First-principles data

compound, symmetry, theory, remark, result
C14 NbCo2, -, DFT-PBE, -, cell volume V 153.2 Å³; number of formula units Z 4
monoclinic C24Cl16N2, P2_1/c, r2SCAN+D3(BJ), -, cell volume V 1480 Å³; number of formula units Z 2
rhombohedral bismuth(III) sulfide, R-3m, PET-OMAD-S+D3(BJ) (machine-learned potential), -, "cell volume V (hexagonal axes, 15 atoms) 361.3 Å³; volume per atom 24.09 Å³"
Li4Fe3NiO8, R-3m, DFT-r2SCAN, doubtful, cell volume V (hexagonal axes) 426.2 Å³; number of formula units Z 3